First-principles data

Rb2Mg3S4 (Ibam) by r2SCAN+rVV10 shifted to the HSE06 gap → refractive index in the long-wavelength limit 1.92, ε∞ 3.68, n at 589 nm 1.97, optical anisotropy Δn in the long-wavelength limit 0.006, birefringence Δn at 589 nm 0.006, Abbe number Vd 24
PtSnTiS6 (#8) by r2SCAN meta-GGA (remark: doubtful: it includes the strain energy of another functional's geometry) → formation energy from the elements -0.8 eV atom⁻¹
fluorite-type nickel disilicide (111) with a cubic niobium carbide (100) overlayer by r2SCAN+rVV10 → W_sep 2.20 J/m2, shortest nearest-neighbor distance across the interface 1.91 Å, contact potential difference (CPD) -0.87 eV
Al3Rh2NiZr2Hf (#38) by r2SCAN meta-GGA → hafnium 5d density of states at the Fermi energy per eV per hafnium atom 0.51, zirconium 4d density of states at the Fermi energy per eV per zirconium atom 0.59, nickel 3d density of states at the Fermi energy per eV per nickel atom 0.38, rhodium 4d density of states at the Fermi energy per eV per rhodium atom 0.39, aluminum 3p density of states at the Fermi energy per eV per aluminum atom 0.37
Zn9Ir2La (#141) by r2SCAN meta-GGA → dNN(Ir–Zn) 2.57 Å, dNN(La–Zn) 3.32 Å
BaZn2O3 (Immm), Tm on Ba's site, in the growth that favours it most by r2SCAN with HSE06 band edges → energy of formation for net charge +1 with the electron chemical potential at the VBM -0.14 eV, energy of formation for net charge 0 with the electron chemical potential at the VBM 3.00 eV, energy of formation for net charge -1 with the electron chemical potential at the VBM 6.72 eV
InTaFe2 (#225) by r2SCAN meta-GGA → formation energy from the elements 0.0 eV atom⁻¹
TiSi3C4 (R3m), at 4 GPa by PBEsol+DMFT → largest long-lived d-shell local moment in the paramagnetic state 0.000 Bohr magnetons, maximum instantaneous local moment of a d shell 1.468 Bohr magnetons